Calculated properties

Rb₃(CO₃)F in R3̄c by HSE06 => calculated band gap 5.39 eV
Cs₂MnCl₆ in Fm3̄m by r²SCAN+rVV10 => calculated least direct gap 1.59 eV
LiAlP₂O₇ in P2₁ by HSE06 => calculated band gap 7.70 eV
Li2CdHfS4 in Pmn21 by r2SCAN => density 3.90 g/cm³, cohesive energy 4.20 eV/atom